First-principles data

Calculations on Na₂SiMoN₄ in I4̄ with HSE06 yield a unit-cell volume of 215.8 Å³ and a number of atoms in the cell of 16. With PET-OMAD-S (machine-learned potential), we obtain for SrAl₂Te₄ in P4/nbm a unit-cell volume (14 atoms) of 446.4 Å³.